Simulation summary

At the HSE03 level, a (100)-oriented tetragonal Cs₂VF₄ surface [I4/mmm] (8.5 Å film) (remark: not the ground state) shows a net magnetic moment μ of 0.43 μB/atom. According to HSE06, the (111) surface of Rb2TiBr6 [Fm-3m] (ending in RbBr3 over Ti, from the bulk band edges) has an E_vac − E_VBM of 6.74 eV. At the r²SCAN level, trigonal Zr₆N [P3̄1m] shows an ε_2^inter(0.5 eV) of 59, an ε_2^inter(0.75 eV) of 54, an ε_2^inter(1 eV) of 41, an ε_2^inter(1.25 eV) of 34, an ε_2^inter(1.5 eV) of 32 and an ε_2^inter(2 eV) of 24. At the r²SCAN level, Ca2BiF2 [I4/mmm] shows a shear modulus of 26.8 GPa, a Young's modulus E of 69.2 GPa, a ν of 0.29, a theoretical density of 5.36 g/cm^3, a B of 55.2 GPa and a universal anisotropy index A^U of 0.23. At the HSE06 level, Cl substituting for O in hexagonal GeO₂ shows a trap level E_t − E_v (1+/1−) of 4.57 eV and a trap depth E_c − E_t (1+/1−) of 1.02 eV. According to r2SCAN with spin–orbit coupling, monoclinic Sb₂S₃ [C2/m] (remark: The undoped crystal's own electrons and holes change the coefficient by 10 μV/K or more up to 10¹⁸ per cm³ at 900 K, and the second set's often at heavier doping and lower temperature too. Those values hang on the gap, and on giving electrons and holes the same relaxation time. r2SCAN usually makes a gap too narrow. HSE06 gives these bands a gap of 1.55 eV) has a σ/τ in the direction of maximum conductivity at zero doping and T = 600 K of 6.1e-05 ×10¹⁸ per Ω m s and a σ/τ in the direction of maximum conductivity at zero doping and T = 900 K of 0.0068 ×10¹⁸ per Ω m s. According to r2SCAN+U, Ba2Cu2RhO6 [C2/m] has a size of the Cu NMR quadrupolar coupling C_Q of 20.7 MHz, a position of the highest-frequency peak in the copper NQR spectrum of 11.6 MHz, a V_zz(Rh) of 12.6 ×10²¹ V/m² and a η_Q(Rh) of 0.44. At the r2SCAN+rVV10 level, a P2₁/c ZrO₂ (111̄)/Fm3̄m K₂PdCl₆ (100) stack shows a W_sep of 0.50 J/m2, a shortest film–substrate distance of 2.51 Å and a dipole potential step across the interface of 1.86 eV. At the HSE06 level, B substituting for Ga in GaN (remark: shallow levels aren't counted) shows a most positive stable net charge of 1 e and a lowest stable charge state q_min of 0 e. According to r2SCAN with HSE06 band edges, La substituting for Nd in monoclinic Nd(IO₃)₃ [P2₁/c] (in equilibrium with the phases into which the crystal would decompose) (remark: further charges may be stable) has a formation energy at the VBM for charge state 0 of -0.01 eV. According to r²SCAN, tetragonal Mn₂CoB₂ [P4/mbm] has a 400–700 nm absorption cross section per volume of a sphere in water in the small-particle limit of 13 μm²/μm³ and a 700–1350 nm absorption cross section per volume of a sphere in water in the small-particle limit of 5.0 μm²/μm³. According to PBEsol+DMFT, cubic BaNbO₃ (at 5 GPa) has a maximum long-time d-shell magnetic moment in the paramagnetic phase of 0.162 Bohr magnetons, a maximum equal-time d-shell moment of 1.484 Bohr magnetons and a quasiparticle mass enhancement factor m*/m_b of 1.219.